Simulation summary

## MgNbCu₄ (F4̄3m)
SCAN results
conventional cell volume: 322.6 Å³
number of atoms in the cell: 24

## calcium titanate (Amm2)
SevenNet-0 (machine-learned potential) results
conventional cell volume (10 atoms): 120.1 Å³
volume per atom: 12.01 Å³

## HfZr2TaSe8 (P2/m)
r2SCAN+D3(BJ) results
conventional cell volume: 292.9 Å³
number of atoms in the cell: 12

## Sc₂Rh₃Ge₅ (C2/c)
r2SCAN results
conventional cell volume (40 atoms): 674.8 Å³
volume per atom: 16.87 Å³

## NaMnCrS4 (Imma)
PBE results
conventional cell volume: 555.2 Å³
number of atoms in the cell: 28
volume per atom: 19.83 Å³

## LaPr₄Ga (P3̄m1)
r2SCAN results
conventional cell volume: 208.8 Å³
number of atoms in the cell: 6

## cubic BaSnO3 (Pm-3m)
PBEsol results
conventional cell volume: 70.70 Å³
number of formula units Z: 1

## Cd₃Hg₃Se₂Te₄ (P3m1)
PBEsol results
conventional cell volume (12 atoms): 387.4 Å³

## cubic strontium titanate (Pm3̄m)
rigid-ion Morse (force field) results
conventional cell volume: 60.36 Å³
number of atoms in the cell: 5
volume per atom: 12.07 Å³

## CdZn₆O₇ (R3)
HSE06 results
conventional cell volume (hexagonal axes, Z = 3): 523.3 Å³

## CoPt3 (Pm-3m)
r2SCAN+rVV10 results
conventional cell volume (Z = 1): 57.32 Å³

## SrNi₂Si (Pmmn)
r2SCAN results
conventional cell volume (Z = 2): 146.8 Å³
volume per atom: 18.35 Å³

## Co₉H (C2/m)
r2SCAN results
conventional cell volume: 196.0 Å³
number of atoms in the cell: 20

## Ga₁₆As₁₅N (I4̄3m)
r2SCAN results
conventional cell volume: 1398 Å³
number of formula units Z: 2

## In₃GaP₄ (Amm2)
r2SCAN+D3(BJ)-ATM results
conventional cell volume: 405.6 Å³
number of formula units Z: 2

## TaWCo (P3m1)
EAM (force field) results
conventional cell volume (Z = 1): 45.82 Å³

## ZrNbVW (F-43m)
r2SCAN+D3(BJ) results
conventional cell volume (Z = 4): 269.0 Å³
volume per atom: 16.81 Å³

## NiCdZn₂ (P4/mmm)
PBE results
conventional cell volume: 61.43 Å³
number of formula units Z: 1

## Ag₂Ga₃ (P3̄m1)
PET-OMat-S (machine-learned potential) results
conventional cell volume (5 atoms): 97.02 Å³
volume per atom: 19.40 Å³

## TaLi2 (Cmmm)
PBEsol results
conventional cell volume: 212.4 Å³
number of atoms in the cell: 12
volume per atom: 17.70 Å³

## La2BeO4 (Pnma)
r2SCAN results
conventional cell volume: 427.0 Å³
number of atoms in the cell: 28

## C10H8O3 (P-1)
r2SCAN+rVV10 results
conventional cell volume: 375.1 Å³
number of formula units Z: 2
volume per atom: 8.930 Å³

## SnC2Si2 (Cm)
r2SCAN results
conventional cell volume (Z = 4): 287.9 Å³
volume per atom: 14.39 Å³

## Cs2NpI6 (Fm-3m)
HSE06 results
conventional cell volume: 1788 Å³
number of formula units Z: 4
volume per atom: 49.66 Å³